At the r2SCAN meta-GGA level, AuLa₂Pd₄Sb₃ (#115) shows an energy above hull of 9 meV/atom, a cohesive energy of 4.45 eV/atom, a states at Fermi level of 0.36 per eV per atom, an unenhanced Sommerfeld coefficient of 8.4 mJ/(mol K²), a density of 9.40 g/cm³ and a formation energy with spin-orbit coupling of -0.910 eV/atom.